DFT results

| formula | symmetry | theory | result |
|---|---|---|---|
| rhombohedral Ba8Pt3S | R-3m | r2SCAN+rVV10 | number of electrons outside the atoms per formula unit 0.19 |
| tetragonal TiSiSe | P4/nmm | DFT-r2SCAN | V/N 17 Å³/atom |